Calculations on CdZn5O6 (P3m1) with PET-OMat-S (machine-learned potential) yield a unit-cell volume (12 atoms) of 157.2 Å³ and a volume per atom of 13.10 Å³. Calculations on MgCdPb2As4 (I-4) with SevenNet-l3i5 (machine-learned potential) yield a unit-cell volume of 488.1 Å³, a number of formula units Z of 2 and a volume per atom of 30.51 Å³. With r2SCAN+U+rVV10, we obtain for Rb3CoCl5 (P2221) a unit-cell volume (Z = 2) of 507.8 Å³ and a volume per atom of 28.21 Å³. Calculations on Ag2CaSiO4 (I-42m) with DFT (PBEsol) yield a unit-cell volume of 211.3 Å³ and a number of atoms in the cell of 16. Calculations on Y2ScGa3O9 (P63) with DFT (PBEsol) yield a unit-cell volume of 352.0 Å³ and a number of atoms in the cell of 30. With DFT-LDA, we obtain for trigonal Te (P3121) a unit-cell volume (3 atoms) of 95.20 Å³ and a volume per atom of 31.73 Å³. With r2SCAN+SOC, we obtain for Sc3Pd2Zn3Ga (P-6) a unit-cell volume of 154.4 Å³ and a number of atoms in the cell of 9. With LAK, we obtain for LuNi (Pnma) a unit-cell volume of 155.0 Å³ and a number of atoms in the cell of 8. Calculations on NbV2B6 (R-3m) with r2SCAN meta-GGA yield a unit-cell volume (hexagonal axes) of 224.9 Å³ and a number of atoms in the cell of 27. With r2SCAN+rVV10, we obtain for Y4As3Se (Pm-3m) a unit-cell volume (8 atoms) of 193.7 Å³. With SevenNet-l3i5 (machine-learned potential), we obtain for PbHgSeTe (Cm) a unit-cell volume of 549.2 Å³ and a number of formula units Z of 4. Calculations on S (I4/mmm) with DFT-LDA yield a unit-cell volume (4 atoms) of 79.97 Å³. With DFT (PBEsol), we obtain for Zr3Sc3Ru2Pt4 (I4/mmm) a unit-cell volume of 415.4 Å³ and a number of formula units Z of 2. With HSE06+D3(BJ), we obtain for Zr2SiPTe2 (P-4m2) a unit-cell volume (Z = 1) of 123.5 Å³. With PET-OMat-S (machine-learned potential), we obtain for MnRuPdAl (F-43m) (remark: not the ground state) a unit-cell volume (16 atoms) of 223.7 Å³ and a volume per atom of 13.98 Å³. With r2SCAN meta-GGA, we obtain for NbNiSi (Pnma) a unit-cell volume (Z = 4) of 160.5 Å³. With PET-OMat-S (machine-learned potential), we obtain for 4H-Ag a unit-cell volume (4 atoms) of 71.33 Å³. Calculations on SnO2 (Pbca) with HSE06 hybrid DFT yield a unit-cell volume (Z = 8) of 260.3 Å³. With RPBE, we obtain for D022 TiAl3 (I4/mmm) a unit-cell volume of 128.9 Å³, a number of atoms in the cell of 8 and a volume per atom of 16.11 Å³. Calculations on orthorhombic OsB2 (Pmmn) with HSE06 hybrid DFT yield a unit-cell volume (6 atoms) of 54.20 Å³ and a volume per atom of 9.033 Å³. Calculations on NbAlN2 (P3m1) with HSE06 hybrid DFT yield a unit-cell volume of 47.44 Å³ and a number of formula units Z of 1. With r2SCAN+D3(BJ)-ATM, we obtain for HfTi3Sn8 (P422) a unit-cell volume of 279.7 Å³ and a number of formula units Z of 1. With DFT (PBEsol), we obtain for Cd2SeTe (P3m1) a unit-cell volume of 124.7 Å³ and a number of formula units Z of 1. With PET-OMat-S (machine-learned potential), we obtain for ZnCrF6 (R-3) a unit-cell volume (hexagonal axes) of 316.0 Å³ and a number of atoms in the cell of 24.